With r²SCAN, we obtain for orthorhombic MgRu6Ga5 in Immm, no. 71 an elastic constant (C44) of 120 GPa, an elastic constant (C55) of 70.4 GPa and an elastic constant (C66) of 116 GPa.
Calculations on orthorhombic Ni4MnCu3 in Fmm2, no. 42 with GGA-PBEsol yield a density of states within about 0.4 eV of the Fermi level of 1.072 states/eV per atom, a spin polarisation near the Fermi level of -16.34 %, a shear modulus (Hill average) of 80.54 GPa, a Young's modulus (Hill average) of 211.9 GPa, a highest zone-centre vibration of the computed cell of 290.4 cm⁻¹ and a largest spin moment on one atom of 3.237 μB.
Calculations on a trigonal Li2CeN2(0001)/rhombohedral CrGeTe3(0001) stack with r²SCAN+rVV10 yield a work of separation of 0.49 J/m², a shortest distance across of 2.81 Å and an interface dipole of -2.25 eV.
With r²SCAN, we obtain for rhombohedral LaCo12B6 in R-3m, no. 166 a calculated band gap of 0.00 eV.
Calculations on eta-Ti3N2 in R-3m, no. 166 with rev-vdW-DF2 yield a formation energy of -1.64 eV per atom.
Calculations on Nd on Sn's site in α-SnS in Pnma (in the growth that favours it most) with r²SCAN+rVV10 with HSE06 band edges (remark: further charges may be stable) yield a formation energy with Fermi level in mid gap of 0.84 eV.
Calculations on hexagonal BaAsSi in P-6m2, no. 187 with PET-OMat-S (machine-learned potential) (remark: without LO-TO splitting) yield a highest zone-center phonon frequency of 199 cm⁻¹.
Calculations on C19H15FeNO3 in P-1 with r²SCAN+rVV10 yield an electron mass (at 7° from c) of 20 m_e and an electron mass (at 8° from the normal to the bc plane) of 30 m_e.
With r²SCAN+rVV10 shifted to the HSE06 gap, we obtain for rhombohedral Y2GeI2 in R-3m, no. 166 a calculated onset above band gap of 0.45 eV, an onset of direct absorption at 10 per μm of 1.05 eV, a direct absorption at 589 nm of 32 per μm and an efficiency of an ideal solar cell 0.5 μm thick by direct absorption of 12.8 %.
Calculations on orthorhombic perovskite TbRhO3 with r²SCAN (remark: 4f levels left out) yield a gap slope with pressure of 4.8 meV/GPa, a calculated gap slope with log volume of -0.97 eV, a calculated least direct gap slope with log volume of -0.97 eV and a hydrostatic bulk modulus of 204 GPa.
With r²SCAN, we obtain for CdI2-type titanium(IV) telluride (ε = +1.5% along [1-100], all other strain components zero) a density of states within about 0.2 eV of the Fermi level of 0.426 states/eV per atom and a mean Fermi velocity of 3.833 10⁵ m/s.
Calculations on Ta on Ge's site in amorphous GeO2 (mean over sites) with r²SCAN (remark: the same calculation in HSE06 failed its lab check; a learned potential made the glass) yield a transition level above valence band (+1/0) of 3.73 eV, a transition level above valence band (0/-1) of 3.06 eV and a transition level above valence band (+1/-1) of 3.40 eV.
With HSE, we obtain for tetragonal Sr8Co8O23 in I4mm, no. 107 a calculated gap of one spin of 0.96 eV.
With r²SCAN+rVV10, we obtain for Fm-3m Rh(111) on C2/c Lu2SiO5(11-1) a shortest distance across of 2.05 Å and an interface dipole of 1.72 eV.
With r²SCAN, we obtain for BiCuZrS4 in Imma a bulk over shear modulus of 2.17, a longitudinal sound speed of 4.67 km/s, a transverse sound speed of 2.49 km/s, a mean sound speed of 2.78 km/s, a Debye temperature of 294 K and a minimum lattice thermal conductivity of 0.68 W/(m K).
With r²SCAN+U, we obtain for SrAmHfTiO6 in F-43m a plasma frequency of 0.43 eV, a rms Fermi velocity of 1.36 ×10⁵ m/s, a resistivity times mean free path of 428 ×10⁻¹⁶ Ω m² and a spin polarisation of current of 100 %.